NiFeCrO4 (Imma) was studied in r²SCAN, where its unit-cell volume equals 283.4 Å³ and its number of atoms in the cell equals 28.